compound & space group & case & theory & remark & highest Γ-point phonon frequency [1/cm] \\
\hline
GaMnV & I4mm & -1.5% uniaxial deformation along [001] & PET-OMat-S (machine-learned potential) & without LO-TO splitting & 314 \\
CsF$_{6}$U & R-3 & - & r2SCAN+U & without LO-TO splitting & 596 \\